Simulation summary

## NiCs2Cl5 (space group I4mm)
SOGGA results
volume of the unit cell (16 atoms): 500.0 Å³

## NbTiO4 (space group Cmmm)
PBE results
volume of the unit cell: 136.2 Å³
number of formula units Z: 2

## GaCoZnSc (space group F-43m)
r2SCAN results
volume of the unit cell: 228.5 Å³
number of formula units Z: 4

## GaIr2YSi (space group P4/nmm)
r2SCAN results
volume of the unit cell: 171.1 Å³
number of atoms in the cell: 10

## Zn2Cd2Se3Te (space group Pm)
AM05 results
volume of the unit cell: 218.5 Å³
number of formula units Z: 1

## ordered Ba0.5Ca0.5Mg2P2 (space group P2/m)
MACE-MPA-0 (machine-learned potential) results
volume of the unit cell (10 atoms): 233.5 Å³

## L12 Cu3Au (space group Pm-3m)
vdW-DF2 results
volume of the unit cell: 59.85 Å³
number of atoms in the cell: 4

## Rb2MgSiSe4 (space group I-42m)
HSE06 results
volume of the unit cell: 468.2 Å³
number of atoms in the cell: 16
volume per atom: 29.27 Å³

## Zn3Pt2Ca3 (space group Pnma)
r2SCAN results
volume of the unit cell (Z = 4): 693.4 Å³
volume per atom: 21.67 Å³

## CsFeAlF6 (space group Pnma)
r²SCAN+U results
volume of the unit cell: 525.2 Å³
number of atoms in the cell: 36

## GaN
Stillinger-Weber (force field) results
volume of the unit cell: 45.93 Å³
number of formula units Z: 2

## InNb4Te4Se4 (space group F-43m)
r2SCAN results
volume of the unit cell: 1397 Å³
number of formula units Z: 4

## Y2NbCu6 (space group P6/mmm)
r²SCAN+D3(BJ)-ATM+SOC results
volume of the unit cell: 141.7 Å³
number of atoms in the cell: 9

## Pr3BePTe4 (space group P-43m)
PET-OMat-S (machine-learned potential) results
volume of the unit cell (Z = 1): 303.9 Å³

## cubic antiperovskite Sr3SiO
PBEsol0 results
volume of the unit cell (5 atoms): 123.6 Å³

## Nb2MoN3 (space group P-6m2)
PBEsol results
volume of the unit cell (6 atoms): 62.40 Å³
volume per atom: 10.40 Å³

## Na2Sn2Se3 (space group P21/c)
r2SCAN results
volume of the unit cell: 801.4 Å³
number of formula units Z: 4
volume per atom: 28.62 Å³

## ordered Cd0.5Hg0.5S0.75Te0.25 (space group Pmmm)
r2SCAN results
volume of the unit cell: 181.9 Å³
number of atoms in the cell: 8

## InPS4 (space group I-4)
HSEsol results
volume of the unit cell: 287.5 Å³
number of formula units Z: 2
volume per atom: 23.96 Å³

## CoUC2 (space group P4/nmm)
r2SCAN results
volume of the unit cell: 88.32 Å³
number of formula units Z: 2

## ZnO (space group F-43m)
PET-MAD-S 1.6 (machine-learned potential) results
volume of the unit cell: 94.32 Å³
number of formula units Z: 4

## NH4SnN2I3 (space group R3m)
r2SCAN results
volume of the unit cell (hexagonal axes, Z = 3): 929.9 Å³

## As2O3 (space group P2_1/c)
PBE results
volume of the unit cell: 398.2 Å³
number of atoms in the cell: 20

## MoV2Se8 (space group Cmm2)
PET-OMAD-S (machine-learned potential) results
volume of the unit cell: 630.5 Å³
number of atoms in the cell: 22